{"compound": "SrZnO2", "space_group": "P4/nmm", "method": "r2SCAN meta-GGA", "unit cell volume [Å³]": 125.5, "number of atoms in the cell": 8}
{"compound": "Ba5SrTi4O14", "space_group": "Amm2", "method": "rigid-ion Morse (force field)", "unit cell volume [Å³]": 676.7, "number of atoms in the cell": 48}
{"compound": "MnNiPt6", "space_group": "I4/mmm", "method": "r2SCAN meta-GGA", "unit cell volume [Å³]": 234.0, "number of formula units Z": 2}
{"compound": "ZrSiCSn", "space_group": "Pmn21", "method": "DFT (PBEsol)", "unit cell volume [Å³]": 133.4, "number of formula units Z": 2}
{"compound": "Mg4Pt2PdIn", "space_group": "R-3m", "method": "DFT (PBEsol)", "unit cell volume (hexagonal axes) [Å³]": 399.5, "number of atoms in the cell": 24}
{"compound": "ZrCrGe", "space_group": "I4/mmm", "method": "MACE-MPA-0 (machine-learned potential)", "remark": "not the ground state", "unit cell volume (Z = 4) [Å³]": 198.7, "volume per atom [Å³]": 16.56}
{"compound": "La2MoO6", "space_group": "P-31m", "method": "PET-OMat-S (machine-learned potential)", "unit cell volume [Å³]": 133.9, "number of formula units Z": 1}
{"compound": "ZrBr4", "space_group": "P2/c", "method": "PBE+D3(BJ)", "unit cell volume (10 atoms) [Å³]": 323.2}
{"compound": "Ti4CoHg", "space_group": "P4/mmm", "method": "DFT (PBEsol)", "unit cell volume (6 atoms) [Å³]": 94.27}
{"compound": "theta-Ni2Si", "method": "r2SCAN meta-GGA", "unit cell volume (Z = 2) [Å³]": 63.84}
{"compound": "CuCo5Au6O12", "space_group": "P-31m", "method": "r2SCAN+U", "unit cell volume [Å³]": 266.4, "number of atoms in the cell": 24, "volume per atom [Å³]": 11.10}
{"compound": "InP", "space_group": "P63/mmc", "method": "SCAN+rVV10", "unit cell volume (Z = 2) [Å³]": 82.95}